With r2SCAN, we obtain for lithium uranium neptunium nitride (Li2UNpN4) (I-4m2) a net moment of 0.00 μB per formula unit.

Calculations on intermetallic Lu2OsAl3 (R-3m) with r2SCAN yield a net moment of 0.00 μB per formula unit.